DFT results

trigonal S (P3121) by PET-OMat-S (machine-learned potential) -> unit-cell volume 102.7 Å³, number of atoms in the cell 3
orthorhombic Tb2FeC4 (Ibam) by r²SCAN+rVV10 -> volume of the conventional unit cell (28 atoms) 360.6 Å³, volume per atom 12.88 Å³
monoclinic Co2ClF3 (P2/m) by r²SCAN+U+rVV10 -> volume of the unit cell (Z = 4) 320.2 Å³
cubic Na2AgInF6 (Fm-3m) by MACE-MPA-0+D3(BJ) (machine-learned potential) -> volume of the unit cell 706.1 Å³, number of atoms in the cell 40
V8NiPd3 (C2/m) by DFT (PBEsol) -> unit cell volume 314.4 Å³, number of atoms in the cell 24, volume per atom 13.10 Å³
Pb2HgSe3 (R3m) by r²SCAN+rVV10 -> volume of the unit cell (hexagonal axes) 531.7 Å³, number of formula units Z 3
hexagonal SrTl2 (P63/mmc) by r2SCAN meta-GGA -> unit cell volume 189.2 Å³, number of formula units Z 2
trigonal Mg6S4SeTe (P3m1) by PET-MAD-S 1.6 (machine-learned potential) -> cell volume 298.8 Å³, number of atoms in the cell 12
hexagonal Sr3GaN3 (P63/m) by r²SCAN+rVV10 -> cell volume (14 atoms) 264.9 Å³, volume per atom 18.92 Å³
orthorhombic PdGe by DFT (PBEsol) -> unit-cell volume (8 atoms) 126.7 Å³, volume per atom 15.83 Å³
LuPd2Si2 (I4/mmm) by DFT (PBEsol) -> unit-cell volume (Z = 2) 162.5 Å³
Cu2SiS3 (Cmc21) by DFT (PBEsol) -> unit cell volume (24 atoms) 409.4 Å³
tetragonal TaPd2Cu (I4/mmm) by PET-OMat-S (machine-learned potential) -> cell volume (8 atoms) 119.0 Å³
orthorhombic Si2GeO6 (Ima2) by MACE-MPA-0 (machine-learned potential) -> cell volume 513.0 Å³, number of formula units Z 4, volume per atom 14.25 Å³
cubic MnNiPtCu (F-43m) by r2SCAN meta-GGA -> volume of the unit cell (Z = 4) 207.5 Å³
rutile WO2 by r2SCAN meta-GGA -> cell volume 65.93 Å³, number of atoms in the cell 6, volume per atom 10.99 Å³
zircon-type ScVO4 (I41/amd) by r2SCAN meta-GGA -> conventional cell volume 281.3 Å³, number of formula units Z 4
trigonal CrI2 (P-31c) by r²SCAN+rVV10 -> volume of the unit cell (18 atoms) 573.1 Å³
monoclinic Mn3Co2IrSi6 (C2/m) by SevenNet-0 (machine-learned potential) -> cell volume (Z = 2) 275.3 Å³
monoclinic Rb2Ca2TeO6 (C2/m) by r2SCAN meta-GGA -> cell volume V (22 atoms) 380.8 Å³, volume per atom 17.31 Å³
orthorhombic EuCa2Sn4 (Immm) by HSE06 hybrid DFT -> cell volume 438.8 Å³, number of atoms in the cell 14
BiSb3S6 (P21/m) by DFT (PBEsol) -> unit-cell volume (Z = 2) 485.6 Å³
Ti2CO (P63/mmc) by r2SCAN meta-GGA -> unit-cell volume (Z = 2) 80.40 Å³
orthorhombic LiInS2 by optB86b-vdW -> unit cell volume 364.2 Å³, number of atoms in the cell 16, volume per atom 22.76 Å³